Simulation summary

We ran r²SCAN on Pt2PSb2Cl [P21] and found that its average distance from the Pt site to its 6 nearest neighbors is 2.645 Å.